Ge7Y4 (P2_1, no. 4), neutral Ge-site vacancy (site 3 of 4), 44-atom supercell by HSE06 hybrid DFT -> calculated gap between filled and empty levels 0.000 eV
NiAs-type BaO (P63/mmc), P substituting for O, 1 in 24 by r2SCAN+rVV10 -> calculated gap between filled and empty levels 0.792 eV
Sb2Sc6W (P31m, no. 157) by HISS -> calculated gap between filled and empty levels 0.000 eV
FeRbSe2 (C2/c, no. 15), P incorporated on the Se sublattice, 1 out of 16 by DFT (PBEsol) (remark: doubtful: the moment doesn't fit the electron count, so bands are partly filled on this k-mesh) -> calculated gap between filled and empty levels 0.000 eV
Cd5Te6Zn (R3, no. 146), Sb incorporated on the Te sublattice (site 3 of 4), 1 out of 12 by DFT (PBEsol) -> calculated gap between filled and empty levels 0.000 eV
La5Rh2Bi (Fmmm), Sb substituting for Bi, 1 in 4 by HSE06 hybrid DFT -> calculated gap between filled and empty levels 0.000 eV
MgCN2 (R-3m), Pd substituting for Mg, 1 in 16 by RS-DDH -> calculated gap between filled and empty levels 3.583 eV, net spin moment of the cell 2 μB, largest spin moment on one atom 1.291 μB
In3Ga5TeSe7 (P3m1), Hg substituting for Ga (site 3 of 5), 1 in 15 by DFT-LDA -> calculated gap between filled and empty levels 0.000 eV
C2Ge3Si3Sn2 (C2, no. 5), Al incorporated on the Sn sublattice, 1 out of 6 by HSE06 hybrid DFT -> calculated gap between filled and empty levels 0.000 eV
AlAu2Zr3 (Fd-3m, no. 227) by HISS -> calculated gap between filled and empty levels 0.000 eV
AlAsGa2Sb2 (Pm, no. 6) by AM05 -> calculated gap between filled and empty levels 0.000 eV
S3Se5Sn2Zr2 (P3m1, no. 156), neutral Sn antisite on the S site (site 3 of 3), 36-atom supercell by r2SCAN meta-GGA (remark: doubtful: the moment doesn't fit the electron count, so bands are partly filled on this k-mesh) -> calculated gap between filled and empty levels 0.000 eV
AgSbTe2 (silver antimony ditelluride) (I4_1/amd, no. 141), Pb incorporated on the Sb sublattice, 1 out of 8 by HSE06 hybrid DFT -> calculated gap between filled and empty levels 0.000 eV
Ga6P5Sb (P3m1, no. 156), Sn incorporated on the Ga sublattice (site 2 of 6), 1 out of 24 by BEEF-vdW -> calculated gap between filled and empty levels 0.000 eV
SnGe10Si (Cm), neutral Ge vacancy (site 4 of 10), 36-atom cell by HSE06 hybrid DFT -> calculated gap between filled and empty levels 0.000 eV
TaP (tantalum monophosphide) (I4_1md, no. 109) by HSE06+SOC -> calculated gap between filled and empty levels 0.028 eV
SnW2MoS8 (P-6m2) by r2SCAN+rVV10 -> calculated gap between filled and empty levels 0.081 eV
AgInTe2 (silver indium ditelluride) (I-42d, no. 122), Cd incorporated on the In sublattice, 1 out of 8 by DFT-LDA -> calculated gap between filled and empty levels 0.000 eV
H4Mn2O9P2S (P1, no. 1), far configuration by r2SCANh (remark: not the ground state) -> calculated gap between filled and empty levels 1.536 eV, net spin moment of the cell 16 μB, largest spin moment on one atom 3.852 μB
Ca2NH (Fd-3m), neutral H interstitial, 32-atom cell by PBEsol0 -> calculated gap between filled and empty levels 0.000 eV, net spin moment of the cell 1 μB, largest spin moment on one atom 0.263 μB
rhombohedral perovskite potassium metaniobate, Ca incorporated on the Nb sublattice, 1 out of 7 by DD-RSH-CAM -> calculated gap between filled and empty levels 3.406 eV, net spin moment of the cell 3 μB, largest spin moment on one atom 0.845 μB
Al3As2Ga5Sb6 (Pm, no. 6), Ge incorporated on the As sublattice (next to 2 Al and 2 Ga), 1 out of 4 by vdW-DF2 -> calculated gap between filled and empty levels 0.000 eV
AlIn2PSb2 (P3m1, no. 156), neutral Sb-site vacancy (site 2 of 4), 48-atom supercell by r2SCAN meta-GGA -> calculated gap between filled and empty levels 0.000 eV
Ag2In2S3Te (C2), P substituting for S (site 2 of 2), 1 in 12 by r2SCAN meta-GGA -> calculated gap between filled and empty levels 0.224 eV